DFT results

ReYbO3 [No. 62] was studied in r²SCAN, where its conduction-band effective mass equals 1.60 m0.